We ran r2SCAN on the (001) facet of litidionite (CuNaKSi4O10) (terminated by 2 O over NaCu) and found that its empty surface states below conduction bottom is 0.75 eV and its tensile surface stress averaged over directions is -0.7 N/m.
When InCs3P2 (110) (No. 2) (terminated by Cs over Cs and 2 Cs) is calculated with r2SCAN+rVV10, the empty surface states below conduction bottom is 0.40 eV and the tensile surface stress averaged over directions is 0.4 N/m.
When the (011) surface of CaCN2 (Pnma) (ending in N over CaC) is calculated with r2SCAN, the empty surface states below conduction bottom is 0.35 eV and the tensile surface stress averaged over directions is 0.0 N/m.
When the (010) surface of LiCaGaN2 (P21/c) (ending in LiN over CaGaN) is calculated with r2SCAN, the empty surface states below conduction bottom is 0.89 eV and the tensile surface stress averaged over directions is 0.4 N/m.
When Zn2SiO5 (100) (No. 44) (terminated by 2 Zn over 2 O) is calculated with r2SCAN, the empty surface states below conduction bottom is 0.21 eV and the tensile surface stress averaged over directions is 3.5 N/m.
When In2Zn5Ba3O11 (100) (No. 216) (terminated by half a plane of Zn over Ba) is calculated with r2SCAN, the empty surface states below conduction bottom is 0.21 eV and the tensile surface stress averaged over directions is 0.1 N/m.
When the (011) surface of La2Ni2O5 (C2/c) (ending in O over 2 O) is calculated with r2SCAN+U, the empty surface states below conduction bottom is 0.78 eV and the tensile surface stress averaged over directions is 0.2 N/m.
We ran r2SCAN+rVV10 on C10H8O6Zn (111) (No. 15) (terminated by H (out of HC2) over H (out of H2C2), HC (out of ZnHCO3), H, H, HO, C, ZnO3 (out of ZnHCO3), HC2 (out of H2C2), 2 C (out of HC2) and HO2) and found that its empty surface states below conduction bottom is 0.20 eV and its tensile surface stress averaged over directions is -0.3 N/m.